Calculated properties

## Ca2H2BrI (P4mm, #99)
HSE06 results
calculated band gap: 4.62 eV

## SrSi7N10 (Pc, #7)
r2SCAN results
nearest neighbours (Si–N): 1.66 Å
nearest neighbours (Sr–N): 2.65 Å

## CuCa (P6_3/mmc, #194)
r2SCAN+rVV10 results
colour CIELAB (L*): 87
colour CIELAB (a*): -3
colour CIELAB (b*): 21
colour CIELAB (C*): 21

## ordered Ga0.4Al0.6As (C2, #5)
PET-OMAD-S (machine-learned potential) results
bulk modulus: 66 GPa

## SrIn2S4 (Fddd), In on S's site, site 32h at 0.02 -0.0 0.66
HSE06 results
remark: further charges may be stable
transition level above valence band (+3/+1): 1.25 eV
transition level below conduction band (+3/+1): 1.97 eV
transition level above valence band (+1/0): 2.46 eV
transition level below conduction band (+1/0): 0.76 eV
transition level above valence band (0/-1): 2.56 eV
transition level below conduction band (0/-1): 0.66 eV

## Sr2YbOsO6 (P21/c)
r2SCAN results
energy above hull: 0.0 meV/atom
cohesive energy: 5.74 eV/atom
density: 7.79 g/cm³
formation energy with spin-orbit coupling: -2.679 eV/atom

## InPdAgO4 (Imma, #74)
r2SCAN results
mean Bader charge (Ag): 0.73 e
mean Bader charge (Pd): 1.45 e
mean Bader charge (In): 1.93 e
mean Bader charge (O): -1.03 e

## PdBaTeO6 (P312, #149), N_O defect
r2SCAN with HSE06 band edges results
transition level above valence band (0/-1): 2.56 eV
transition level below conduction band (0/-1): 0.76 eV

## MgAlO4B (Pnma, #62)
HSE06 results
lattice thermal conductivity in its best direction at 300 K by the Boltzmann equation in HSE06: 14.48 W/(m K)

## Fe14VGe (Cmmm, #65)
r2SCAN+SOC results
spin magnetisation: 2.07 T

## ScIn2AsS3 (Cm, #8)
r2SCAN results
mean electron effective mass: 0.21 electron masses

## Al4Ag3 (R-3m, #166)
r2SCAN results
reflectance (450 nm): 78 %
reflectance (550 nm): 78 %
reflectance (633 nm): 78 %
reflectance (650 nm): 78 %

## ordered MgSe0.75S0.25 (Pmn2_1, #31), n-type conduction
r2SCAN+SOC results
highest power factor over relaxation time (300 K): 2.0 ×10¹⁰ W/(m K² s)
highest power factor over relaxation time (600 K): 5.4 ×10¹⁰ W/(m K² s)
highest power factor over relaxation time (900 K): 9.8 ×10¹⁰ W/(m K² s)

## AgCaSi3 (I4mm, #107)
PBEsol results
volume: 18.4 Å³ per atom

## Al5NbSc6 (Immm, #71)
r2SCAN results
mean Bader basin volume (Sc): 12.5 Å³
mean Bader basin volume (Nb): 27.4 Å³
mean Bader basin volume (Al): 26.6 Å³

## BiAgCaS3 (P2_1/m, #11)
r2SCAN results
electron Frohlich coupling: 1.73
electron polaron binding: 51 meV
electron polaron mass: 0.68 m_e
hole Frohlich coupling: 3.54
hole polaron binding: 107 meV

## ScRb3Br6 (R-3, #148)
SevenNet-0 (machine-learned potential) results
shear modulus (Hill average): 4.91 GPa
Young's modulus (Hill average): 13.21 GPa
elastic constant C11: 19.95 GPa
elastic constant C12: 11.96 GPa
elastic constant C13: 9.48 GPa
elastic constant C33: 26.08 GPa

## K2FeMo2O8·2H2O (P-1)
HSE06 results
sizes of the largest moments within atomic spheres (Fe): 3.48 μB

## HoGa (Cmcm)
r2SCAN results
remark: 4f levels left out
calculated band gap: 0.00 eV

## Rh2Ru2Ni (C2/c, #15)
r2SCAN results
resistivity times mean free path along worst axis: 10.8 ×10⁻¹⁶ Ω m²
spin polarisation of current: -27 %

## Ga2Sr3O6 (P1, #1)
r2SCAN0 results
calculated band gap: 5.65 eV

## TaNb11 (Cmmm, #65)
PBEsol results
volume: 17.5 Å³ per atom

## NaK3Cs2H4F2 (C2, #5), +1.5% biaxial strain in the (001) plane, other dimensions held
r2SCAN results
energy relative to the unstrained cell: 1.333 meV/atom
mean in-plane stress, positive in tension: 0.586 GPa

## TaBaO3 (Pm-3m, #221)
HSE06 results
density of states within about 0.4 eV of the Fermi level: 0.199 states/eV per atom

## CaAgZnGa2 (I-4m2)
r2SCAN results
permittivity at 633 nm (ε1): -5.9
permittivity at 633 nm (ε2): 12

## CrTaP4 (Cm, #8)
r2SCAN results
field gradient Vzz (Ta): 10.7 ×10²¹ V/m²
field gradient's asymmetry (Ta): 0.45
quadrupole coupling size (Ta): 823 MHz
highest NQR line (Ta): 173 MHz
field gradient Vzz (Cr): -3.15 ×10²¹ V/m²
field gradient's asymmetry (Cr): 0.29

## BiAgO2 (P2_1/m, #11), holes in the valence band
r2SCAN+SOC results
highest power factor over relaxation time (300 K): 18 ×10¹⁰ W/(m K² s)
highest power factor over relaxation time (600 K): 44 ×10¹⁰ W/(m K² s)
highest power factor over relaxation time (900 K): 60 ×10¹⁰ W/(m K² s)

## Sn2Co21B6 (Fm-3m, #225), double counting: fixed, bands: r2scan, kelvin: 300
r2SCAN+DMFT at 300 K with a fixed double counting, paramagnetic results
paramagnet's gap by DMFT: 0.0 eV
paramagnet's largest lasting local moment along one axis by DMFT: 0.28 μB
largest instantaneous local moment along one axis by DMFT: 1.56 μB

## (0 0 1) ZrTl2S3 surface (P2_1/m, #11)
r2SCAN+rVV10 results
surface ionization energy: 4.41 eV

## bismuth chloride (Pnma, #62)
r2SCAN+rVV10 shifted to the HSE06 gap results
refractive index at long wavelengths: 2.19
electronic permittivity: 4.81
refractive index at 589 nm: 2.28
birefringence at long wavelengths: 0.073
birefringence at 589 nm: 0.087
Abbe number: 18

## Nd3Pr2Se6 (C2/m, #12)
rev-vdW-DF2 results
density: 6.30 g/cm³
energy above competing phases: 3 meV/atom
states at Fermi level: 0.42 per eV per atom

## Ir5V3 (Cmmm, #65)
r2SCAN results
plasma frequency: 3.91 eV
rms Fermi velocity: 3.88 ×10⁵ m/s
resistivity times mean free path: 13.7 ×10⁻¹⁶ Ω m²
lowest plasma frequency: 3.50 eV
highest plasma frequency: 4.60 eV
resistivity times mean free path along best axis: 9.85 ×10⁻¹⁶ Ω m²